First-principles data

rhombohedral KCu<sub>4</sub>P<sub>2</sub> (R-3m, rhombohedral)
functional: r²SCAN+rVV10
difference between the maximum and minimum plasma frequencies: 4.76 eV

NaMgPd2 (P4/mmm)
functional: PBE
atomic volume: 17.7 Å3/atom